Sr2AsBr (R-3m) / r2SCAN / lowest zone-centre optic mode frequency (negative when imaginary) 65.31 cm⁻¹ / orientationally averaged electronic relative permittivity ε$_{r}$,∞ 5.093 / static refractive index n(0) averaged over directions 2.257
trigonal Na$_{3}$ClBr$_{2}$ (P$\bar{3}$m1), under 0.5 GPa / LDA / lowest zone-centre optic mode frequency (negative when imaginary) 70.49 cm⁻¹ / orientationally averaged electronic relative permittivity ε$_{r}$,∞ 2.958 / static refractive index n(0) averaged over directions 1.720 / linear birefringence (e-ray index minus o-ray index) -0.005
orthorhombic In$_{4}$GaP$_{3}$As$_{2}$ (Imm2) / PET-OMat-S (machine-learned potential) / lowest zone-centre optic mode frequency (negative when imaginary) 47.43 cm⁻¹
orthorhombic Zn$_{2}$SnO$_{4}$ (Cmmm) / r2SCAN / lowest zone-centre optic mode frequency (negative when imaginary) 74.61 cm⁻¹